DFT results

Crystal, Space group, Case, Functional, Result
NbAu2(10-11) surface, No. 191, "outermost layer Au, subsurface Nb", r2SCAN, outer atoms move out from slab middle (Au) -0.01 Å
α-SrCr2O4(201) surface, -, "outermost layer Sr (out of SrO8), subsurface 8 O (out of SrO8) and Sr2Cr8", r2SCAN+U, outer atoms move out from slab middle (Sr) -0.03 Å
CaNiPt(110) surface, No. 74, "outermost layer half a layer of NiPt, subsurface Ca", r2SCAN, outer atoms move out from slab middle (Ni) -0.27 Å; outer atoms move out from slab middle (Pt) -0.20 Å
CePdSb2(100) surface, No. 129, "outermost layer CePdSb2, subsurface CePdSb2", r2SCAN, outer atoms move out from slab middle (Pd) -0.29 Å; outer atoms move out from slab middle (Ce) -0.13 Å